Simulation summary

CaLaMgZn (F-43m, #216) by r²SCAN → cell volume per atom 28.2 Å3/atom
Ba₃Al(BO₃)₃ (R-3, #148), B vacancy, in the growth that favours it most by r2SCAN with HSE06 band edges → formation energy (charge +2, Fermi level at VBM) 1.00 eV, formation energy (charge +1, Fermi level at VBM) 1.67 eV, formation energy (charge 0, Fermi level at VBM) 3.44 eV, formation energy (charge -1, Fermi level at VBM) 5.30 eV, formation energy (charge -2, Fermi level at VBM) 8.72 eV, formation energy (charge -3, Fermi level at VBM) 11.58 eV
CoPb₂ (I4/mcm, #140), on the lattice of CoSn2 by GGA-PBEsol → electronic DOS in a window of about ±0.2 eV centered on the Fermi energy 0.572 states/eV per atom
La4Cu3Ge (Pmm2) by r²SCAN → ρλ figure of merit along the worst transport axis 126 ×10⁻¹⁶ Ω m²